DFT results

Crystal	Space group	Case	Theory	Remark	Result
GaCuGeTe4	I-4, No. 82	-	r²SCAN+rVV10	-	crystallographic density Dx 5.80 g/cm³; ΔE vs. competing phases -1 meV per atom; cohesive energy Ec 3.24 eV per atom
orthorhombic W3Sc2O12	-	Sc_{W}, 8d site (0.14, 0.4, 0.38)	DD-RSH-CAM	-	(2-/3-) thermodynamic transition level above the valence band edge 5.23 eV; (2-/3-) thermodynamic transition level below the conduction band edge 3.02 eV
Sr3Na5	P4/mmm, No. 123	-	DFT (r2SCAN)	-	average atomic basin volume of sodium from Bader analysis 32.6 Å^3; average atomic basin volume of strontium from Bader analysis 64.5 Å^3
monoclinic ZnAs2(010)/trigonal MgO2H2(0001) stack	-	-	r²SCAN+rVV10 with HSE06 band edges	-	band offset VBM(ZnAs2) − VBM(MgO2H2) 0.410 eV; band offset CBM(ZnAs2) − CBM(MgO2H2) -5.25 eV
In6Y5La	Immm, No. 71	-	DFT (r2SCAN)	-	400–700 nm absorption cross section per volume of a sphere in water in the small-particle limit 15 μm²/μm³; 700–1350 nm absorption cross section per volume of a sphere in water in the small-particle limit 3.7 μm²/μm³
rock-salt ScS	-	-	DFT (r2SCAN)	-	relative increase in electrical resistivity with temperature at room temperature 0.36 % per K; ρ(77 K) 5.6 uOhm cm; resistivity of a 8 nm nanowire along the most favorable of the three axes at room temperature 39 uOhm cm; current-weighted average electron MFP ⟨ℓ⟩ at room temperature 2.7 nm; Drude scattering time τ at room temperature 3.3 fs; κe (Wiedemann–Franz, 300 K) 22 W/(m·K)
ordered Ba0.5Sr0.5Au2O2	I-4m2, No. 119	-	r²SCAN+D3(BJ)-ATM	-	effective mass of electrons 0.19 mₑ
In3N	P-3m1, No. 164	-	DFT (r2SCAN)	-	ΔHf 0.1 eV per atom
CaBaSiO4	P21/m, No. 11	-	DFT (r2SCAN)	-	stiffness matrix element C46 -5.3 GPa
Fe7Nb2Ta4	R-3m, No. 166	-	DFT (r2SCAN)	-	net spin moment 0.0 μ_B/atom
rock-salt ScSe	Fm-3m, No. 225	-	DFT (r2SCAN)	-	vibrational contribution to the free energy at 50 K 28 meV per atom; vibrational contribution to the free energy at 100 K 24 meV per atom; vibrational contribution to the free energy at 200 K 3 meV per atom; vibrational contribution to the free energy at 298 K -28 meV per atom; vibrational contribution to the free energy at 600 K -168 meV per atom; vibrational contribution to the free energy at 1000 K -413 meV per atom
Ca2CuGe3	Fmmm	-	DFT (r2SCAN)	-	density of states at the Fermi level 0.15 per eV per atom
Mn3CsO6	C2/m, No. 12	-	r²SCAN+U shifted to the HSE06 gap	-	long-wavelength index of refraction 2.10; ion-clamped dielectric constant 4.40; 589 nm refractive index 2.30; birefringence in the long-wavelength limit 0.421; Δn(589 nm) 0.658; direct absorption onset at α = 1 μm⁻¹ 2.27 eV
GaMg4Si3	Pmm2, No. 25	-	DFT (r2SCAN)	-	ωp 4.72 eV; root-mean-square Fermi velocity 7.05 ×10⁵ m/s; electrical resistivity times electron MFP 16.8 ×10⁻¹⁶ Ω m²; ħω_p,min 3.88 eV; maximum Drude plasma frequency 5.71 eV; ρλ product along the best axis 12.9 ×10⁻¹⁶ Ω m²
Nb5Ag	Cmmm	on the lattice of Nb5Cu	MACE-MPA-0 (machine-learned potential)	-	frequency of the lowest Γ-point optical mode (negative values denote imaginary frequencies) 82.91 1/cm
Sr(AsF6)(BF4)	Pnma	-	DFT (r2SCAN)	-	energy above hull (E_hull) 0.0 meV per atom; cohesive energy Ec 4.58 eV per atom; crystallographic density Dx 3.40 g/cm³
Cu3Ti2	P4/nmm, No. 129	-	hybrid DFT (HSE06)	-	net spin moment 0.1 μ_B/atom
NaErGeO4	Pnma	-	DFT (r2SCAN)	4f levels left out	energy above hull (E_hull) 0.0 meV per atom; crystallographic density Dx 5.74 g/cm³
ordered K0.5Li1.5ThSe3	C2/m, No. 12	-	r²SCAN+rVV10	-	distance between the nearest lithium and selenium atoms 2.65 Å; distance between the nearest thorium and selenium atoms 2.76 Å; distance between the nearest potassium and selenium atoms 3.20 Å
ZrSrF6	Cmme, No. 67	H_{i}, at the allowed chemical potentials that minimize its formation energy	r²SCAN with HSE06 band edges	-	defect formation energy of the +1 charge state for EF at the valence band edge -3.60 eV; defect formation energy of the 0 charge state for EF at the valence band edge 3.31 eV; defect formation energy of the -1 charge state for EF at the valence band edge 8.73 eV
K2Mg5In3	I4/mmm	-	r²SCAN with the coupling to phonons	-	Sommerfeld constant from r2SCAN with any spin-orbit coupling correction included 8.84 mJ/(mol K²)
RuCo	Pmma, No. 51	-	DFT (r2SCAN)	-	thermal pressure coefficient along the a axis at room temperature 8.5 MPa/K; thermal pressure coefficient along the b axis at room temperature 6.8 MPa/K; temperature derivative of thermal pressure in the c direction at room temperature 7.2 MPa/K
SnCuScS3	P21/m, No. 11	-	DFT (r2SCAN)	-	frequency of the lowest Γ-point optical mode (negative values denote imaginary frequencies) 51.12 1/cm; average ε∞ 9.944; direction-averaged n(0) 3.153
GaY6Se3S2	C2/m, No. 12	-	DFT (r2SCAN)	-	mean Bader effective charge QB of Y 1.72 e; mean Bader effective charge QB of Ga -2.28 e; mean Bader effective charge QB of Se -1.56 e; mean Bader effective charge QB of S -1.68 e
Na2KBO3	Pmmn, No. 59	N_{O}, Wyckoff position 4f (0.54, 0.25, 0.66), growth conditions most favorable for the defect	r²SCAN with HSE06 band edges	-	defect formation energy of the +1 charge state for EF at the valence band edge 1.43 eV; defect formation energy of the 0 charge state for EF at the valence band edge 1.44 eV; defect formation energy of the -1 charge state for EF at the valence band edge 4.60 eV
monoclinic MnZnLa2O6	-	-	r²SCAN+U	-	EFG Vzz (La) -10.6 ×10²¹ V/m²; electric field gradient asymmetry η at the lanthanum nucleus 0.25; modulus of the lanthanum nuclear quadrupole coupling e²Qq/h 53.0 MHz; highest nuclear quadrupole resonance frequency of lanthanum 11.3 MHz; EFG Vzz (Zn) -0.28 ×10²¹ V/m²; electric field gradient asymmetry η at the zinc nucleus 1
Mn3Cs4Cl10	I4/mmm, No. 139	T/K = 300	r²SCAN+U+rVV10	-	100 × F_cubic/F_harmonic at classical thermal displacements 26; four-phonon share of heat-carrying phonon scattering in per cent 11; percentage contribution of tunneling to thermal conductivity 26
DyTbSi2O7	C2, No. 5	-	DFT (r2SCAN)	-	EFG Vzz (Si) 2.13 ×10²¹ V/m²; electric field gradient asymmetry η at the silicon nucleus 0.35
D022 NbAl3	I4/mmm	-	DFT (r2SCAN)	-	atomic volume 16 Å^3/atom
EuCs2F6	P-3m1, No. 164	-	r²SCAN shifted to the HSE06 gap	-	long-wavelength index of refraction 1.67; ion-clamped dielectric constant 2.78; 589 nm refractive index 1.80; birefringence in the long-wavelength limit 0.061; Δn(589 nm) 0.113; direct absorption onset at α = 1 μm⁻¹ 2.49 eV
Al14GaSi	Amm2, No. 38	-	DFT (r2SCAN)	-	atomic volume 16 Å^3/atom
GdVO3	Pnma	-	r²SCAN+U	-	axial strain εa (%) at a volume strain of 1% 0.32; percent change in lattice parameter b per 1% change in volume 0.33; percentage lattice strain Δc/c at 1% volume dilatation 0.35